formula & symmetry & theory & remark & result \\
\hline
Hg1 Mg3 Te4 & P-43m, No. 215 & HSE06 hybrid DFT & - & net magnetic moment 0.00 μB per formula unit \\
Ge2 Tc5 W2 & I4/mmm, No. 139 & DFT (PBEsol) & - & total magnetization per formula unit 0.00 Bohr magnetons \\
Eu1 Li2 O4 Si1 & P3121, No. 152 & r2SCAN meta-GGA & - & total magnetic moment 7.00 μB/formula unit \\
Sn1 Te4 Y2 & R-3m, No. 166 & r2SCAN+rVV10 & - & total spin moment 0.00 μB/formula unit \\
Cu2 Ga2 P4 S4 Si3 & P-4, No. 81 & HSE06 hybrid DFT & - & magnetic moment 0.00 μB/formula unit \\
In1 Sr3 & Fm-3m, No. 225 & r2SCAN meta-GGA & - & net magnetic moment 0.00 μB per formula unit \\
As2 Na2 Si1 & Ibam, No. 72 & DFT (PBE) & - & magnetic moment 0.00 μB per formula unit \\
awaruite (FeNi3) & - & PBE+D3 & - & net magnetic moment 4.78 μB per formula unit \\
hexagonal gadolinium(III) oxide & P-3m1, No. 164 & WC & other calculations of this phase find no net moment & total magnetic moment 14.0 μB/formula unit \\
Ga2 O4 Pb1 & Ama2, No. 40 & r2SCAN meta-GGA & - & magnetic moment 0.00 μB/formula unit \\
double perovskite LiBa2ReO6 & - & r2SCAN meta-GGA & - & total spin moment 0.00 μB per formula unit \\
Al1 Co4 Ni3 & P4/mmm, No. 123 & DFT (PBEsol) & another spin order may be lower & total magnetic moment 7.39 μB/formula unit \\
Ni1 Sc8 Sn2 & C2/m, No. 12 & r2SCAN meta-GGA & - & magnetic moment 1.88 μB per formula unit \\
Nb1 Pd1 S3 & R-3, No. 148 & r2SCAN+rVV10 & - & magnetic moment 0.00 μB/formula unit \\
Fe4 Mn3 & I4/mmm, No. 139 & DFT (PBEsol) & - & net magnetic moment 10.98 μB/formula unit \\
I1 Th1 Tl1 & P4/nmm, No. 129 & r2SCAN+rVV10 & - & total magnetic moment per formula unit 0.00 μB \\
Ho1 I1 S1 & Pmmn, No. 59 & rVV10+SOC & other calculations of this phase find no net moment & net moment 3.79 μB/formula unit \\
Ca2FeNbO6 & P21/m & PBE+U & - & total magnetic moment 0.00 μB per formula unit \\
Ce1 Cl4 Rb1 & Pnma, No. 62 & r2SCAN+U & - & total magnetic moment 1.00 μB per formula unit \\
C1 Cu6 F4 O22 Si8 & P-1, No. 2 & r2SCAN+U+rVV10 & the magnetic order is undecided & net magnetic moment 6.00 μB per formula unit \\
I2 N1 Y2 & P-3m1, No. 164 & r2SCAN+rVV10 & - & net moment 0.00 μB/formula unit \\
MnSe & Fm-3m & DFT (PBEsol) & not the ground state & total spin moment 4.32 μB per formula unit \\
Mn1 O4 Sb1 & Cmmm, No. 65 & r2SCAN+U+rVV10 & - & total magnetic moment per formula unit 0.00 μB \\
Co1 Ni1 Si1 & Pnma, No. 62 & r2SCAN meta-GGA & - & total spin moment 0.64 μB per formula unit \\